Calculated properties

We ran DFT (PBE) on trigonal Pr3S3I2Cl (space group #147) (remark: 4f moments left out) and found that its total magnetic moment is 0.00 μB per formula unit. We ran HSEsol on Sn11ReO24 (space group Pmmm) and found that its total magnetic moment is 0.00 μB per formula unit. When Hf3PN (space group Cmcm) is calculated with r2SCAN meta-GGA, the total magnetic moment is 0.00 μB per formula unit. We ran r2SCAN meta-GGA on trigonal Pt3Co5Pd2 (space group #156) (remark: another spin order may be lower) and found that its total magnetic moment is 11.64 μB per formula unit. We ran r2SCAN meta-GGA on triclinic K4MgP14 (space group #2) and found that its total magnetic moment is 0.00 μB per formula unit. When V2Fe3Ni9P7 (space group P-6) is calculated with r2SCAN meta-GGA (remark: the magnetic order is undecided), the total magnetic moment is 3.92 μB per formula unit. When Cs3PO4 (space group P21/m) is calculated with r2SCAN meta-GGA, the total magnetic moment is 0.00 μB per formula unit. We ran r2SCAN meta-GGA on hexagonal Ta2V3Be (space group #194) and found that its total magnetic moment is 0.00 μB per formula unit.